First-principles data

Compound, Symmetry, System, Theory, Remark, Result
Bi3CoO6, Cmc21, -, r²SCAN+U, -, E above hull 89 meV/atom; theoretical density 8.44 g/cm^3; ΔEf with SOC -1.112 eV/atom
Ca2Au5Ge2, P4/mmm, -, r²SCAN, -, minimum Ge–Ge interatomic distance 2.52 Å; Au–Ge nearest-neighbor distance 2.56 Å; minimum Au–Au interatomic distance 3.03 Å; Ca–Au nearest-neighbor distance 3.03 Å
orthorhombic SrZrSe3 (strontium zirconium selenide), #62, -, PET-OMAD-S (machine-learned potential), -, mean atomic volume 25 Å3/atom
rhombohedral Ba3La4O9 (barium lanthanum oxide), #146, (02-27) surface plane, r²SCAN, -, surface formation energy 0.7 J/m²
orthorhombic Ca2La2IrRu3Sn4, #42, -, r²SCAN, -, enthalpy of formation -0.6 eV/atom
orthorhombic La-Co-Al compound LaCo2Al5, #71, -, r²SCAN, "metallic, and in good metals electrons carry most of the heat", B/G ratio 1.68; longitudinal wave velocity 6.02 km/s; transverse sound velocity 3.47 km/s; Debye-averaged speed of sound 3.85 km/s; Debye temp. 447 K; glass limit of κ_lat 1.1 W/(m K)
tetragonal Ta-Ru-Ni-Sn compound Ta2RuNiSn2, #122, -, PBEsol, -, enthalpy of formation -0.3 eV/atom
rhombohedral CdGa4Sb4S, #160, -, GW (G0W0@r²SCAN), -, calculated Eg 0.7 eV